Hg2MgSSe2 (P-3m1) was studied in DFT (PBEsol) (remark: doubtful), where its volume of the unit cell (Z = 1) equals 128.3 Å³. Within PET-MAD-S 1.6+D3(BJ) (machine-learned potential), Ca5Ga2N4 (Cmce) is found to have a unit cell volume (44 atoms) of 760.0 Å³. Hf2V3Mn (R-3m) was studied in DFT (r2SCAN), where its cell volume V (hexagonal axes) equals 292.0 Å³ and its number of formula units Z equals 3. Within DFT (PBEsol), ZnY2SiN4 (I-42m) is found to have a unit-cell volume (16 atoms) of 222.1 Å³. Ge3C (P-4m2) was studied in PET-OMat-S (machine-learned potential), where its cell volume V equals 69.68 Å³ and its number of formula units Z equals 1. Within hybrid DFT (HSE06), Ca2InCuP2 (P-6m2) is found to have a unit-cell volume (Z = 1) of 131.7 Å³. zirconium nitride (P6_3/mmc) was studied in DFT-LDA, where its cell volume V equals 48.09 Å³, its number of formula units Z equals 2 and its volume per atom equals 12.02 Å³. Within DFT-LDA, gallium niobate (Cmmm) is found to have a unit cell volume of 127.8 Å³ and a number of atoms in the cell of 12. Ti6Ru5Ir (Immm) was studied in DFT (r2SCAN), where its cell volume V (Z = 2) equals 347.0 Å³ and its volume per atom equals 14.46 Å³. Within PBE+D3(BJ), tantalum diarsenide (I4/mmm) is found to have a conventional cell volume (Z = 2) of 97.81 Å³. Zr6GeSb2 (P-62m) was studied in DFT (r2SCAN), where its unit-cell volume equals 197.3 Å³, its number of atoms in the cell equals 9 and its volume per atom equals 21.92 Å³. Within rigid-ion Morse (force field), cubic perovskite calcium titanate is found to have a volume of the conventional unit cell of 56.97 Å³ and a number of formula units Z of 1. ZnAs2 (P21/c) was studied in r²SCAN+rVV10, where its cell volume (24 atoms) equals 550.6 Å³. Ca3Au2Al7 (R-3m) was studied in DFT (r2SCAN), where its unit cell volume (hexagonal axes) equals 722.2 Å³ and its number of formula units Z equals 3. AgScTe2 (R-3m) was studied in r²SCAN+rVV10, where its unit cell volume (hexagonal axes, 12 atoms) equals 316.9 Å³ and its volume per atom equals 26.41 Å³. Within MACE-MPA-0 (machine-learned potential), LiMg7 (P-6m2) is found to have a volume of the conventional unit cell (8 atoms) of 179.5 Å³.